Computed values

At the r2SCAN+U shifted to the HSE06 gap level, Ca₂CoIrO₆ (space group P1̄, #2) shows a refractive index at long wavelengths of 2.82, an electronic permittivity of 7.94, a refractive index at 589 nm of 2.66, a birefringence at long wavelengths of 0.240, a birefringence at 589 nm of 0.196 and an onset of direct absorption at 1 per μm of 1.53 eV.

According to r²SCAN, Ca2NAt (space group P63/mmc) has a hole mass (in the ab plane) of 0.55 m_e and a hole mass (along c) of 1.4 m_e.

According to r2SCAN+U+rVV10 shifted to the HSE06 gap, LiWBr₆ (space group C2/m, #12) has a refractive index at 589 nm (at 50° from c) of 2.50, a refractive index at 589 nm (at 28° from a) of 2.61 and a refractive index at 589 nm (along b) of 2.59.

According to r2SCAN+rVV10, NiSiSe3 (space group C2/m) (at 300 K) has a median free path (heat carriers) of 38 nm, a median speed (heat carriers) of 2.4 km/s and a median lifetime (heat carriers) of 15 ps.

According to r2SCAN with HSE06 band edges, a Mg monovacancy in MgZrIrIn (space group F4̄3m, #216) (growth conditions giving the lowest defect formation energy) (remark: further charges may be stable) has a formation energy with Fermi level at valence band top (charge -2) of 0.61 eV.

At the r²SCAN level, SiSn (space group P63mc) shows a calculated smallest direct gap of 0.449 eV.

According to r2SCAN+U, Sr2VF7 (space group P21/c) has a calculated band gap of 2.65 eV.

At the r²SCAN level, ZrIrSi (space group P6̄2m, #189) shows an electrons per atom (filled shells, Zr 4d) of 3.1, a band centre from the Fermi level (filled shells, Zr 4d) of -2.94 eV, an electrons per atom (filled shells, Ir 5d) of 8.0, a band centre from the Fermi level (filled shells, Ir 5d) of -3.60 eV, an electrons per atom (filled shells, Si 3p) of 3.0 and a band centre from the Fermi level (filled shells, Si 3p) of -4.05 eV.

According to r²SCAN, Mn₃FeP₂ (space group Pmc2₁, #26) has an elastic constant (C11) of 199 GPa, an elastic constant (C12) of 96.5 GPa, an elastic constant (C13) of 116 GPa, an elastic constant (C22) of 268 GPa, an elastic constant (C23) of 58.8 GPa and an elastic constant (C33) of 219 GPa.

At the HSE level, substitutional Zr on the In site in InF₃ (space group R3̄c, #167) (remark: further charges may be stable) shows a transition level above valence band (+1/0) of 6.26 eV and a transition level below conduction band (+1/0) of 0.19 eV.

According to r²SCAN, Sc₅MgZr₄ (space group P4/mmm, #123) (remark: metallic, and in good metals electrons carry most of the heat) has a bulk over shear modulus of 1.95, a longitudinal sound speed of 5.02 km/s, a transverse sound speed of 2.77 km/s, a mean sound speed of 3.09 km/s, a Debye temperature of 320 K and a minimum lattice thermal conductivity of 0.71 W/(m K).

According to r²SCAN, Zr₆InBi₂ (space group P6̄2m, #189) has a resistivity times mean free path along worst axis of 78.9 ×10⁻¹⁶ Ω m².

At the r²SCAN level, Ca2SiS4 (space group Pnma) (at 300 K) shows a cubic forces at classical thermal displacements percent of harmonic of 18, a four phonon percent of heat carrying phonons scattering of 7 and a tunnelling percent of conductivity of 8.

According to r2SCAN+rVV10, Zn2SiTe4 (space group I-42m) (remark: without LO-TO splitting) has a highest zone-center phonon of 356 cm-1.

According to r²SCAN, ReNi(102) surface (space group P4/mmm, #123) (nonmagnetic calculation) has a work function of 4.96 eV.

According to r²SCAN, SrCeI₄ (space group C2/c, #15) has a magnetic moment of 0.00 μB/atom.